Calculated properties

According to r²SCAN, the radium lutetium copper selenide RaLuCuSe3 (space group C2/m, no. 12) has a mass that the first step gives off as Se of 5.6 %.